Ti3TaC2N2 [R-3m] / GFN1-xTB (tight binding) / cell volume V (hexagonal axes) 219.1 Å³ / number of atoms in the cell 24
ordered In0.5Al0.5BP2 [P3m1] / r²SCAN / cell volume V (8 atoms) 136.0 Å³
CePt2Si2 [P4/nmm] / GGA-PBE / cell volume (10 atoms) 178.4 Å³ / volume per atom 17.84 Å³
YInSe2 [R-3m] / WC / cell volume (hexagonal axes, 12 atoms) 325.2 Å³ / volume per atom 27.10 Å³
rock-salt AgCl [Fm-3m] / B3LYP / volume of the conventional unit cell 187.0 Å³ / number of atoms in the cell 8
Li2VS2 [P-3m1] / r2SCAN+rVV10 / conventional cell volume (Z = 1) 75.85 Å³
VMo2B2 [P4/mbm] / PET-OMAD-S (machine-learned potential) / unit cell volume (10 atoms) 106.1 Å³
K2AgTaTe2Se2 [Fdd2] / r2SCAN+rVV10 / unit cell volume (Z = 8) 2163 Å³ / volume per atom 33.80 Å³
BiSbTe [P3m1] / GGA-PBEsol / unit cell volume (Z = 3) 290.1 Å³
rock-salt InN [Fm-3m] / revPBE+D3(BJ) / conventional cell volume 100.4 Å³ / number of atoms in the cell 8
NaVTeO6 [Ima2] / r²SCAN / unit cell volume (Z = 4) 500.0 Å³
LiAg3I4 [I-42m] / r2SCAN+rVV10 / cell volume 541.4 Å³ / number of formula units Z 2 / volume per atom 33.84 Å³
ordered AlP0.6As0.4 [I-4m2] / GGA-PBE / unit cell volume (20 atoms) 437.8 Å³
Cr2Fe [Cmcm] / r²SCAN (remark: doubtful) / unit cell volume (12 atoms) 139.3 Å³
Zr2Tl2Pb5C [P-3m1] / r²SCAN / volume of the conventional unit cell 254.3 Å³ / number of atoms in the cell 10 / volume per atom 25.43 Å³
K4H2ClBr [P2/m] / PET-OMat-S (machine-learned potential) / cell volume V 235.7 Å³ / number of formula units Z 1
ordered In3P0.5Sb1.5Bi [Cm] / PET-OMat-S (machine-learned potential) / unit cell volume (24 atoms) 861.1 Å³ / volume per atom 35.88 Å³
TaNbW2S8 [Pm] / r²SCAN / volume of the unit cell 223.3 Å³ / number of atoms in the cell 12
Ba3Sc2O7 [I4/mmm] / optPBE-vdW / unit cell volume 386.0 Å³ / number of formula units Z 2
Sb2O3 [Pnnm] / r2SCAN+rVV10 / volume of the conventional unit cell (20 atoms) 347.6 Å³
α-UO2(OH)2 / r2SCAN+rVV10 / unit-cell volume 294.0 Å³ / number of formula units Z 4 / volume per atom 10.50 Å³
ScHf5Co6 [Cmmm] / r²SCAN / cell volume V 380.2 Å³ / number of formula units Z 2
SrLa2SnO6 [R-3] / LAK / unit cell volume (hexagonal axes) 480.9 Å³ / number of formula units Z 3
GeH3F [P21/c] / r2SCAN+D3(BJ) / cell volume (20 atoms) 255.5 Å³ / volume per atom 12.77 Å³
ordered SnS0.5SeTe0.5 [Pm] / r2SCAN+D3(BJ) / unit cell volume 163.6 Å³ / number of atoms in the cell 6 / volume per atom 27.27 Å³
GdPtSi [I41md] / r²SCAN / unit cell volume (Z = 4) 244.8 Å³
D022 VPt3 [I4/mmm] / r²SCAN / unit-cell volume (8 atoms) 117.9 Å³
NbSiSe [P4/nmm] / rev-vdW-DF2 / volume of the unit cell 110.2 Å³ / number of formula units Z 2
NaInS2 [R-3m] / GGA-PBE / volume of the unit cell (hexagonal axes, Z = 3) 259.4 Å³ / volume per atom 21.62 Å³
Bi2Sn3As6 [R3m] / r2SCAN+SOC / volume of the unit cell (hexagonal axes) 839.8 Å³ / number of atoms in the cell 33
AuPd3In4 [P3m1] / MACE-MPA-0 (machine-learned potential) / unit cell volume (8 atoms) 162.5 Å³
BaOsFeO6 [P-31m] / SevenNet-l3i5 (machine-learned potential) / volume of the conventional unit cell 277.2 Å³ / number of formula units Z 2 / volume per atom 15.40 Å³